La6PdAg in I4/mmm | r²SCAN | electrons per atom (filled shells, La 5d) 2.2 | band centre from the Fermi level (filled shells, La 5d) -1.19 eV | electrons per atom (filled shells, La 4f) 0.1 | band centre from the Fermi level (filled shells, La 4f) -0.96 eV | electrons per atom (filled shells, Pd 4d) 9.2 | band centre from the Fermi level (filled shells, Pd 4d) -3.10 eV
Rh2SiSe5 in P2/m | r²SCAN | magnetic moment 0.00 μB/atom
Cs3AsCl6 in P21/c | r2SCAN+rVV10 shifted to the HSE06 gap | refractive index at 589 nm (at 15° from a) 1.86 | refractive index at 589 nm (at 19° from c) 1.87 | refractive index at 589 nm (along b) 1.87
RbVF4 in Cmmm | r2SCAN+U | quadrupole coupling size (V) 8.77 MHz | highest NQR line (V) 1.72 MHz
AgAuZn4 in F-43m | r²SCAN | absorption of a small sphere in water (400 to 700 nm) 8.7 μm²/μm³ | absorption of a small sphere in water (700 to 1350 nm) 3.8 μm²/μm³
Mn2AlSi in I4/mmm, (100) surface, 7.5 Å film | HSE06 | work function 4.17 eV
Cd2SeS in P-4m2, Li_Cd center, at the chemical potential limit most favorable to the defect | r2SCAN+rVV10 with HSE06 band edges | formation energy with Fermi level at valence band top (charge +1) 1.30 eV | formation energy with Fermi level at valence band top (charge 0) 1.26 eV | formation energy with Fermi level at valence band top (charge -1) 1.34 eV
Ti2Pd2InSb in I-42d | r²SCAN | electron density of states mass 2.3 m_e | effective density of conduction states at 300 K 8.6e+19 per cm³ | distance to the next conduction band 0.00 eV | hole mass 1.5 m_e | hole density of states mass 4.5 m_e | effective density of valence states at 300 K 2.4e+20 per cm³